Calculations on the lanthanum platinum silicide LaPt2Si3 in I4/mmm, No. 139 with r²SCAN yield a field gradient Vzz (La) of 1.40 ×10²¹ V/m², a field gradient's asymmetry (La) of 0.00, a quadrupole coupling size (La) of 6.98 MHz and a highest NQR line (La) of 1.50 MHz.
With r²SCAN, we obtain for the zirconium titanium oxide Zr6Ti12O in R-3m, No. 166 a nearest neighbours (Ti–O) of 2.09 Å, a nearest neighbours (Ti–Ti) of 2.84 Å and a nearest neighbours (Zr–Ti) of 2.97 Å.
Calculations on the Y-Rh-Cu compound YRhCu4 in Cmmm, No. 65 with r²SCAN yield a shear modulus of 59.8 GPa, a Young's modulus of 157 GPa, a Poisson ratio of 0.31, a density of 8.33 g/cm³, a hydrostatic bulk modulus of 141 GPa and a universal anisotropy index of 0.13.
Calculations on alpha-As2Te3 in C2/m with SCAN+rVV10 yield a calculated band gap of 0.48 eV. Experiment gives it a band gap of 1.0 eV (298 K).
Calculations on the lanthanum iridium platinum phosphide La2Ir2Pt2P3 in I-4m2, No. 119 with r²SCAN yield a bulk modulus of 166 GPa.
Calculations on the Zr-In-Bi compound ZrInBi in I4/mmm, No. 139 with r2SCAN+rVV10 yield a mean interband ε2 from 800 to 2500 nm of 36.
With r²SCAN, we obtain for the (100) facet of lithium copper vanadium sulfide Li2CuVS4 in I-42m, No. 121 a surface energy of 0.31 J/m2.
With r²SCAN, we obtain for the titanium niobium nitride Ti2NbN3 in I4/mmm, No. 139 an elastic constant C33 of 639.3 GPa, an elastic constant C44 of 144.7 GPa, a Poisson's ratio (Hill average) of 0.252, a longitudinal speed of sound in a polycrystal of 9.223 km/s, a transverse speed of sound in a polycrystal of 5.307 km/s and an elastic Debye temperature of 815.2 K.
With r2SCAN with spin–orbit coupling, we obtain for SrSi7P10 in P1, No. 1 (remark: The undoped crystal's own electrons and holes change the coefficient by 10 μV/K or more up to 10¹⁹ per cm³ at 900 K, and the second set's often at heavier doping and lower temperature too. Those values hang on the gap, and on giving electrons and holes the same relaxation time. r2SCAN usually makes a gap too narrow. HSE06 gives these bands a gap of 1.36 eV) a undoped Seebeck coefficient with scattering by density of states (600 K) of -810 μV/K and a undoped Seebeck coefficient with scattering by density of states (900 K) of -554 μV/K.
Calculations on the hafnium molybdenum carbide HfMo2C3 in P-3m1, No. 164 with r²SCAN yield a resistivity times mean free path, ρλ (along c) of 11.62 10⁻¹⁶ Ω m².
Calculations on the Ti-V-W compound TiV4W3 in P4/mmm, No. 123 with r²SCAN yield a sizes of spin moments (with spin-orbit coupling, Ti) of 0.54 μB, a sizes of spin moments (with spin-orbit coupling, V) of 0.43 μB and a net spin moment (with spin-orbit coupling) of 2.26 μB per formula unit.
With r²SCAN, we obtain for Sr2Cu4GaSn3 in P-4m2 a reflectance (450 nm) of 37 %, a reflectance (550 nm) of 57 %, a reflectance (633 nm) of 65 % and a reflectance (650 nm) of 66 %.
With r2SCAN+rVV10, we obtain for Pb2HgO2I2 in C2/m, No. 12 (at 300 K) a lattice thermal conductivity within one 100 nm grain (a) of 1.5 W/(m K), a lattice thermal conductivity within one 100 nm grain (b) of 1.4 W/(m K) and a lattice thermal conductivity within one 100 nm grain (c) of 0.84 W/(m K).
With r²SCAN, we obtain for Rb2U3O8(TeO3)2 in P-1, No. 2 an elastic constant (C44) of 22.9 GPa, an elastic constant (C55) of 26.4 GPa, an elastic constant (C66) of 20.6 GPa, an elastic constant (C14) of 10.6 GPa, an elastic constant (C15) of 7.5 GPa and an elastic constant (C16) of 1.2 GPa.
Calculations on half-Heusler LiAlSn with r²SCAN yield a r2SCAN gap without the coupling of 0.34 eV.
With r²SCAN, we obtain for the lanthanum gold tin germanide La2Au4Sn3Ge in P-4m2, No. 115 a permittivity at 633 nm (ε1) of -1.4 and a permittivity at 633 nm (ε2) of 22.
Calculations on the Pd-Pt-Au compound Pd2Pt3Au in C2/m, No. 12 with r²SCAN yield a colour CIELAB (L*) of 88, a colour CIELAB (a*) of 0.00, a colour CIELAB (b*) of 5 and a colour CIELAB (C*) of 5.
With r2SCAN with HSE06 band edges, we obtain for a Cl_O center in BaTiO3 (barium metatitanate) in C2221, No. 20 (site 4b at 0 0.52 0.25) (remark: further charges may be stable) a unpaired electrons (charge +1) of 0.00 and a unpaired electrons (charge 0) of 1.
With r²SCAN, we obtain for Nb7Ru6B8 in P6/m an elastic constant (C11) of 517 GPa, an elastic constant (C12) of 175 GPa, an elastic constant (C13) of 204 GPa, an elastic constant (C33) of 428 GPa and an elastic constant (C44) of 200 GPa.
With r²SCAN, we obtain for the La-Ni-Ga compound La3Ni4Ga2 in C2/m, No. 12 a highest phonon frequency of 252 cm-1, a mean phonon frequency of 121 cm-1, a Debye temperature of the mean phonon frequency of 232 K, a widest phonon gap of 26 cm-1, a zero point energy of 22.5 meV/atom and an isochoric specific heat at 298 K of 0.274 J/(g K).
Calculations on the calcium zinc phosphide Ca3Zn2P4 in C2/m, No. 12 with r²SCAN yield a net magnetic moment of 0.00 μB/atom.
Calculations on the sodium tin gallium fluoride NaSnGaF6 in P3, No. 143 (on the lattice of InSnGaF6) with r2SCAN+rVV10 yield a lowest optical phonon at the zone centre (negative if imaginary) of 64.05 cm⁻¹.
With r²SCAN, we obtain for the (10-11) facet of strontium niobium oxide Sr6Nb7O21 in R-3, No. 148 (outermost layer SrO, subsurface NbO2 and O and, on the other side, outermost layer NbO2, subsurface SrO, NbO2, SrO, NbO2 and SrO) a mean surface energy of 1.45 J/m² and a mean tensile surface stress averaged over directions of 1.1 N/m.
With r2SCAN+rVV10 with HSE06 band edges, we obtain for a F_Te center in CuIn3P2Te2 in P-4m2, No. 115 (in the growth that favours it most) a formation energy with Fermi level in mid gap of 1.36 eV.
With Stillinger-Weber (force field), we obtain for Cd6Zn2Se5Te3 in P3m1, No. 156 a lowest optical phonon at the zone centre (negative if imaginary) of 21.61 cm⁻¹.
With HSE, we obtain for C5H5CoN5O3 in P-1, No. 2 a calculated band gap of 2.69 eV.
Calculations on the La-Rh-In compound LaRh4In6 in I-42m, No. 121 with r²SCAN yield an electrons per atom (filled shells, La 5d) of 2.1, a band centre from the Fermi level (filled shells, La 5d) of -2.26 eV, an electrons per atom (filled shells, La 4f) of 0.2, a band centre from the Fermi level (filled shells, La 4f) of -1.30 eV, an electrons per atom (filled shells, Rh 4d) of 8.4 and a band centre from the Fermi level (filled shells, Rh 4d) of -2.03 eV.
With r²SCAN, we obtain for the strontium cobalt palladium nitride Sr2CoPdN in P4/mmm, No. 123 a states at the Fermi level per eV per atom of its element (Sr 4d) of 0.18, a states at the Fermi level per eV per atom of its element (Co 3d) of 0.15, a states at the Fermi level per eV per atom of its element (Pd 4d) of 0.11 and a states at the Fermi level per eV per atom of its element (N 2p) of 0.015.
With r²SCAN, we obtain for the Sr-In-Ga compound SrIn2Ga in P4/nmm, No. 129 a field gradient Vzz (Sr) of 0.17 ×10²¹ V/m², a field gradient's asymmetry (Sr) of 0.00, a quadrupole coupling size (Sr) of 1.27 MHz, a highest NQR line (Sr) of 0.212 MHz, a field gradient Vzz (Ga) of 1.33 ×10²¹ V/m² and a field gradient's asymmetry (Ga) of 0.00.
With r2SCAN+rVV10, we obtain for SnO2-Ga2O3-In2O3 glass (14.7 mol% Ga2O3 and 13.5 mol% In2O3, balance SnO2) (remark: a learned potential made the glass) a density of 6.28 g/cm³.
Calculations on the Fe-Co compound FeCo8 in I4/mmm, No. 139 with r2SCAN+rVV10, for its lowest face yield a surface energy of 2.77 J/m² and a work function of 4.95 eV.
Calculations on a V_O center in MgCrO4 (magnesium chromate(VI)) in Cmcm, No. 63 (site 8f at 0 0.25 0.04) with HSE (remark: further charges may be stable) yield a transition level above valence band (+2/+1) of 1.33 eV and a transition level below conduction band (+2/+1) of 2.45 eV.